Simulation summary

monoclinic copper magnesium indium telluride CuMgInTe3 (No. 8), missing In atom | r2SCAN+rVV10 with HSE06 band edges | transition level above valence band (-2/-3): 1.18 eV | transition level below conduction band (-2/-3): 0.24 eV
orthorhombic Pt2FeAl intermetallic (No. 59) | r²SCAN | colour CIELAB (L*): 80 | colour CIELAB (a*): 0.00 | colour CIELAB (b*): 3 | colour CIELAB (C*): 4
CaMgPb (Pnma) | r²SCAN (remark: metallic, and in good metals electrons carry most of the heat) | bulk over shear modulus: 1.30 | longitudinal sound speed: 3.91 km/s | transverse sound speed: 2.41 km/s | mean sound speed: 2.66 km/s | Debye temperature: 261 K | minimum lattice thermal conductivity: 0.53 W/(m K)
CaV2O6 (C2/m), V on Ca's site | r2SCAN with HSE06 band edges | zero phonon line (electron capture at charge +2): 2.41 eV | relaxation energy (electron capture at charge +2): 0.53 eV | mean phonon energy (electron capture at charge +2): 71 meV | lower bound on the Huang Rhys factor (electron capture at charge +2): 7.5 | classical barrier to nonradiative capture (electron capture at charge +2): 1.67 eV | emission peak if radiative (electron capture at charge +2): 1.88 eV